Computed values

formula; space group; theory; distance to the convex hull [meV atom⁻¹]; cohesive energy of the solid [eV atom⁻¹]; density of states at the Fermi energy [per eV per atom]; bare Sommerfeld coefficient [mJ/(mol K²)]; ρ_calc [g/cm³]
Sc-Co-Zn compound Sc4CoZn; F-43m, No. 216; r2SCAN meta-GGA; 28; 3.94; 0.81; 11.46; 4.34